Simulation summary

1. Nb3I7Br (Cm): r²SCAN+rVV10 shifted to the HSE06 gap calculated absorption edge offset above Eg 0.10 eV, coefficient of direct absorption for 589 nm light 6.0 per μm, ideal PCE at 0.5 μm absorber thickness (direct transitions only) 26.1 %
2. LaTi11O20 (P-1): r²SCAN+U shifted to the HSE06 gap calculated absorption edge offset above Eg 0.02 eV, photon energy at which the direct absorption coefficient reaches 10 μm⁻¹ 1.56 eV, coefficient of direct absorption for 589 nm light 26 per μm, ideal PCE at 0.5 μm absorber thickness (direct transitions only) 32.5 %
3. monoclinic Li3 Na1 S6 Zr2 (C2/m): r²SCAN shifted to the HSE06 gap calculated absorption edge offset above Eg 0.32 eV, photon energy at which the direct absorption coefficient reaches 10 μm⁻¹ 3.08 eV, coefficient of direct absorption for 589 nm light 0.00 per μm, ideal PCE at 0.5 μm absorber thickness (direct transitions only) 13.1 %
4. K3LaNp2Te6 (C2/m): r²SCAN+rVV10 shifted to the HSE06 gap calculated absorption edge offset above Eg 0.48 eV, photon energy at which the direct absorption coefficient reaches 10 μm⁻¹ 2.28 eV, coefficient of direct absorption for 589 nm light 5.2 per μm, ideal PCE at 0.5 μm absorber thickness (direct transitions only) 16.3 %
5. tetragonal At4 Te1 Tl2 (I4/mmm): r²SCAN+rVV10 shifted to the HSE06 gap calculated absorption edge offset above Eg 0.48 eV, photon energy at which the direct absorption coefficient reaches 10 μm⁻¹ 2.39 eV, coefficient of direct absorption for 589 nm light 1.2 per μm, ideal PCE at 0.5 μm absorber thickness (direct transitions only) 17.0 %
6. monoclinic F1 Hf1 K1 S2 (P2₁/m): r²SCAN shifted to the HSE06 gap calculated absorption edge offset above Eg 0.36 eV, photon energy at which the direct absorption coefficient reaches 10 μm⁻¹ 3.19 eV, coefficient of direct absorption for 589 nm light 0.00 per μm, ideal PCE at 0.5 μm absorber thickness (direct transitions only) 3.6 %
7. orthorhombic Bi1 F1 Rb4 (Cmcm): r²SCAN+rVV10 shifted to the HSE06 gap calculated absorption edge offset above Eg 0.31 eV, photon energy at which the direct absorption coefficient reaches 10 μm⁻¹ 1.68 eV, coefficient of direct absorption for 589 nm light 26 per μm, ideal PCE at 0.5 μm absorber thickness (direct transitions only) 13.8 %
8. Ba2SrRhO6 (C2/m): r²SCAN shifted to the HSE06 gap calculated absorption edge offset above Eg 0.29 eV, photon energy at which the direct absorption coefficient reaches 10 μm⁻¹ 1.88 eV, coefficient of direct absorption for 589 nm light 34 per μm, ideal PCE at 0.5 μm absorber thickness (direct transitions only) 23.9 %
9. NaMnFe2(PO4)3 (C2/c): r²SCAN+U shifted to the HSE06 gap calculated absorption edge offset above Eg 0.15 eV, photon energy at which the direct absorption coefficient reaches 10 μm⁻¹ 2.88 eV, coefficient of direct absorption for 589 nm light 0.00 per μm, ideal PCE at 0.5 μm absorber thickness (direct transitions only) 6.5 %
10. orthorhombic Br3 In1 Yb1 (Cmcm): r²SCAN+rVV10 shifted to the HSE06 gap calculated absorption edge offset above Eg 0.04 eV, photon energy at which the direct absorption coefficient reaches 10 μm⁻¹ 2.67 eV, coefficient of direct absorption for 589 nm light 0.00 per μm, ideal PCE at 0.5 μm absorber thickness (direct transitions only) 13.8 %
11. rhombohedral As4 Cd1 In4 S1 (R3m): r²SCAN+rVV10 shifted to the HSE06 gap calculated absorption edge offset above Eg 0.06 eV, photon energy at which the direct absorption coefficient reaches 10 μm⁻¹ 2.19 eV, coefficient of direct absorption for 589 nm light 8.8 per μm, ideal PCE at 0.5 μm absorber thickness (direct transitions only) 12.5 %
12. rhombohedral Ag3 Sc3 Te8 Zr1 (R3̄m): r²SCAN+rVV10 shifted to the HSE06 gap calculated absorption edge offset above Eg 0.35 eV, photon energy at which the direct absorption coefficient reaches 10 μm⁻¹ 1.72 eV, coefficient of direct absorption for 589 nm light 44 per μm, ideal PCE at 0.5 μm absorber thickness (direct transitions only) 15.7 %
13. Hf2CoIrSb2 (Pm): r²SCAN shifted to the HSE06 gap calculated absorption edge offset above Eg 0.72 eV, photon energy at which the direct absorption coefficient reaches 10 μm⁻¹ 2.31 eV, coefficient of direct absorption for 589 nm light 1.6 per μm, ideal PCE at 0.5 μm absorber thickness (direct transitions only) 14.8 %
14. Cs3NbBr7 (Cm): r²SCAN+rVV10 shifted to the HSE06 gap calculated absorption edge offset above Eg 0.05 eV, photon energy at which the direct absorption coefficient reaches 10 μm⁻¹ 3.19 eV, coefficient of direct absorption for 589 nm light 0.00 per μm, ideal PCE at 0.5 μm absorber thickness (direct transitions only) 8.9 %
15. orthorhombic Ba1 Cu2 Se2 (Fddd): r²SCAN shifted to the HSE06 gap calculated absorption edge offset above Eg 0.13 eV, photon energy at which the direct absorption coefficient reaches 10 μm⁻¹ 2.33 eV, coefficient of direct absorption for 589 nm light 5.3 per μm, ideal PCE at 0.5 μm absorber thickness (direct transitions only) 26.0 %
16. monoclinic Li1 Na3 Pa2 Te6 (C2/m): r²SCAN+rVV10 shifted to the HSE06 gap calculated absorption edge offset above Eg 0.01 eV, photon energy at which the direct absorption coefficient reaches 10 μm⁻¹ 3.48 eV, coefficient of direct absorption for 589 nm light 0.00 per μm, ideal PCE at 0.5 μm absorber thickness (direct transitions only) 11.0 %